compound	space group	case	method	result	observed
KPaOF₄	C2/m	-	r²SCAN+rVV10	crystal density 5.14 g/cm^3; formation energy with respect to competing phases 52 meV/atom; atomisation energy per atom 5.82 eV atom⁻¹	-
NaZnFeF₆	P3̄1c	-	r²SCAN+U	crystal density 4.07 g/cm^3	-
BaCdSb2	I4/mmm	no spin	r2SCAN	crystal density 6.31 g/cm^3; atomisation energy per atom 2.81 eV atom⁻¹; density of states at the Fermi energy 0.16 per eV per atom	BaCdSb2 (SrZnBi2 type, I4/mmm): density = 6.56 g/cm³ (single crystal, X-ray density, X-ray diffraction)
TiNiBe	Pnma	-	r2SCAN	crystal density 5.44 g/cm^3; atomisation energy per atom 4.72 eV atom⁻¹; density of states at the Fermi energy 0.62 per eV per atom	-